$\mathrm{Sb_{N}}$ in wurtzite-derived Mg$_2$SbN$_3$ (8b position, fractional coordinates 0.16, 0.17, 0.39) was studied in HSE06 hybrid DFT (remark: further charges may be stable), where its transition level ε(+3/+4) measured from the VBM equals 0.37 eV, its transition level ε(+3/+4) measured down from the CBM equals 2.33 eV, its transition level ε(+2/+3) measured from the VBM equals 0.63 eV, its transition level ε(+2/+3) measured down from the CBM equals 2.07 eV, its transition level ε(+1/+2) measured from the VBM equals 1.28 eV and its transition level ε(+1/+2) measured down from the CBM equals 1.42 eV. PaLa$_2$Cs$_2$Se$_6$ in C2/m was studied in r2SCAN+rVV10, where its average phonon frequency of the Cs atoms equals 56 1/cm, its average phonon frequency of the La atoms equals 109 1/cm, its average phonon frequency of the Pa atoms equals 100 1/cm and its average phonon frequency of the Se atoms equals 123 1/cm.